Simulation summary

Compound  Symmetry  Case  Theory  Remark  Result
Ga$_{5}$NAs$_{4}$  No. 44  -  HISS  -  DOS near E$_{F}$ (about ±0.4 eV) 0.005 states/eV per atom
Al2In2N2PAs  Pmm2  -  HISS  -  DOS near E$_{F}$ (about ±0.4 eV) 0.058 states/eV per atom; max. Γ phonon freq. (computed cell) 585.9 1/cm
Sc$_{6}$PdSi$_{2}$  No. 157  Bi$_{\mathrm{Si}}$, site fraction 1/6  DFT-r2SCAN  doubtful: the cells may differ in a second way, such as a distortion that only some of them made, so their differences needn't come from the stated change  DOS near E$_{F}$ (about ±0.4 eV) 1.089 states/eV per atom
NbSnPt$_{2}$Se$_{8}$  No. 10  -  r2SCAN+rVV10  -  DOS near E$_{F}$ (about ±0.4 eV) 0.272 states/eV per atom